Within DFT (PBE), TlTaB2O6 in Pmn21 is found to have a volume of the conventional unit cell of 291.8 Å³, a number of atoms in the cell of 20 and a volume per atom of 14.59 Å³.
HfPd2In in Fm-3m was studied in r2SCAN-L, where its volume of the conventional unit cell equals 284.0 Å³ and its number of formula units Z equals 4.